Simulation summary

| compound | symmetry | method | remark | magnetic moment [μB/formula unit] |
|---|---|---|---|---|
| Sm3YRh4 | Im-3m | PBEsol | another spin order may be lower | 16.25 |
| NdH2O2Cl | P21/m | GAM | other calculations of this phase find no net moment | 3.0 |
| monoclinic CdF2·2H2O | C2/m, no. 12 | r2SCAN+D4 | - | 0.00 |
| CsCl-type NiMn | - | LDA (VWN) | - | 4.23 |
| rhombohedral BaSr2Mn10O17 | R-3m, no. 166 | r2SCAN | another spin order may be lower | 42.0 |
| Ni2Pd4Te | P4/mmm | r2SCAN | the magnetic order is undecided | 2.23 |
| monoclinic Ge7PoO16 | P2, no. 3 | HSE06 | - | 0.00 |
| rhombohedral HgZnS2 | R3m, no. 160 | HSE06 | - | 0.00 |
| cubic RuFe | Pm-3m, no. 221 | SCAN | other calculations of this phase find no net moment | 3.69 |
| tetragonal KEuCo2O6 | P4/mmm, no. 123 | r2SCAN | - | 0.83 |
| Ge2V2Te5 | P-3m1 | LDA | another spin order may be lower | 4.09 |
| rhombohedral NiIn2SnO6 | R3, no. 146 | r2SCAN+U | - | 0.00 |
| tetragonal La3Cr2N6 | I4/mmm, no. 139 | PBE | - | 0.00 |
| monoclinic Mn5O8 | C2/m, no. 12 | r2SCAN+U | - | 0.00 |
| monoclinic CsCu3TiSe4 | P21/m, no. 11 | r2SCAN | - | 0.00 |
| rhombohedral Ba2RhGa | R3m, no. 160 | r2SCAN+rVV10 | - | 0.38 |
| Ti2FeRu2Rh3B2 | Pbam | r2SCAN | - | 4.49 |
| triclinic ZnVP2O7 | P-1, no. 2 | r2SCAN+U | - | 3.00 |
| monoclinic Fe4Ga4SiGe | C2/m, no. 12 | optB86b-vdW | not the ground state | 5.92 |
| TmNiGa | Pnma | r2SCAN | 4f moments left out | 0.00 |
| ZrTi4Co | P4/mmm | LDA (VWN) | - | 0.00 |
| tetragonal Sc2HfMn | P4/mmm, no. 123 | r2SCAN+SOC | another spin order may be lower | 2.89 |
| orthorhombic KCuZrS3 | Cmcm, no. 63 | r2SCAN | - | 0.00 |
| VPt2Sb3 | P21/m | r2SCAN+rVV10 | - | 0.00 |
| monoclinic K4HfTiO6 | Cm, no. 8 | r2SCAN | - | 0.00 |
| rhombohedral K7Na3Cl10 | R-3m, no. 166 | r2SCAN | - | 0.00 |
| pyrophanite (MnTiO3) | - | AM05 | in its own antiferromagnetic order | 0.00 |
| triclinic Cr2MoNb2N5 | P1, no. 1 | PBEsol | another spin order may be lower | 3.06 |
| tetragonal La2TbAg | P4/mmm, no. 123 | HSE03 | another spin order may be lower | 7.79 |
| rhombohedral CaSeO3 | R3c, no. 161 | r2SCAN | - | 0.00 |
| orthorhombic TiCrBN | Cmcm, no. 63 | r2SCAN | - | 0.00 |
| Hf2TlC MAX phase | - | r2SCAN | - | 0.00 |